GGA-PBE run on LiBeN (P213, no. 198) finished: energy of formation = -0.82 eV/atom
r²SCAN run on LuHS (P-6m2, no. 187) finished: energy of formation = -1.70 eV/atom
HSE06 run on Mg2PN3 (Cmc21, no. 36) finished: energy of formation = -1.02 eV/atom
r2SCAN+U run on FeB3O6 (P63/mmc, no. 194) finished: energy of formation = -2.33 eV/atom